Computed values

r²SCAN gives AuNiSb (F4̄3m, no. 216) a theoretical E_g (with SOC) of 0.00 eV.